With r2SCAN meta-GGA, we obtain for tetragonal TlYAs2O8 (space group I-4m2, no. 119) an electron eff. mass (ab plane) of 0.35 m_0 and an electron mass parallel to the c-axis of 0.41 m_0.